DFT results

At the r²SCAN level, tetragonal Hf2Pt9In in P4/mmm shows a η of the EFG at Hf of 0.00, an electric field gradient Vzz at In of 2.22 ×10²¹ V/m² and a η of the EFG at In of 0.00.